First-principles data

When Ca2Cu3Zn4 (space group Fmmm) is calculated with DFT (r2SCAN), the abs. cross section per particle volume (small sphere in water, 400–700 nm) is 17 μm²/μm³ and the abs. cross section per particle volume (small sphere in water, 700–1350 nm) is 3.6 μm²/μm³.
When Au2Sn (space group I4/mmm) is calculated with DFT (r2SCAN), the abs. cross section per particle volume (small sphere in water, 400–700 nm) is 14 μm²/μm³ and the abs. cross section per particle volume (small sphere in water, 700–1350 nm) is 3.0 μm²/μm³.
When LaY6Te8 (space group Fm-3m) is calculated with r2SCAN+rVV10, the abs. cross section per particle volume (small sphere in water, 400–700 nm) is 12 μm²/μm³ and the abs. cross section per particle volume (small sphere in water, 700–1350 nm) is 26 μm²/μm³.
When Ti2IrPdCu2In2 (space group P-4m2) is calculated with DFT (r2SCAN), the abs. cross section per particle volume (small sphere in water, 400–700 nm) is 13 μm²/μm³ and the abs. cross section per particle volume (small sphere in water, 700–1350 nm) is 4.4 μm²/μm³.
When Hf2Ag (space group I4/mmm) is calculated with DFT (r2SCAN), the abs. cross section per particle volume (small sphere in water, 400–700 nm) is 12 μm²/μm³ and the abs. cross section per particle volume (small sphere in water, 700–1350 nm) is 4.7 μm²/μm³.
When Nb5Pd4P4 (space group I4/m) is calculated with DFT (r2SCAN), the abs. cross section per particle volume (small sphere in water, 400–700 nm) is 12 μm²/μm³ and the abs. cross section per particle volume (small sphere in water, 700–1350 nm) is 4.3 μm²/μm³.
When CuNiS2 (space group Pmn21) is calculated with DFT (r2SCAN), the abs. cross section per particle volume (small sphere in water, 400–700 nm) is 32 μm²/μm³ and the abs. cross section per particle volume (small sphere in water, 700–1350 nm) is 4.9 μm²/μm³.
When Sc3RuPd2 (space group P4/mmm) is calculated with DFT (r2SCAN), the abs. cross section per particle volume (small sphere in water, 400–700 nm) is 22 μm²/μm³ and the abs. cross section per particle volume (small sphere in water, 700–1350 nm) is 6.2 μm²/μm³.